Computed values

C28H18N2O2 in P21/c; rVV10; volume of the conventional unit cell 926.5 Å³; number of atoms in the cell 100
TiPd3Zn in C2/m; DFT-r2SCAN; volume of the conventional unit cell 293.2 Å³; number of atoms in the cell 20; volume per atom 14.66 Å³
Ge4Si5C3 in P3m1; DFT-PBEsol; volume of the conventional unit cell 189.7 Å³; number of formula units Z 1
Ti2VO4 in Fdd2; r2SCAN+U+rVV10; volume of the conventional unit cell (Z = 8) 589.1 Å³
InP in Cmc21; GFN1-xTB (tight binding); volume of the conventional unit cell (8 atoms) 213.7 Å³
V2Rh3Ir3 in Pmmm; DFT-r2SCAN; volume of the conventional unit cell 109.0 Å³; number of atoms in the cell 8; volume per atom 13.63 Å³
P2-NaCoO2 in P63/mmc; r2SCAN+U; volume of the conventional unit cell (Z = 2) 74.80 Å³
MgTiPtCu in F-43m; DFT-r2SCAN; volume of the conventional unit cell (16 atoms) 240.2 Å³; volume per atom 15.01 Å³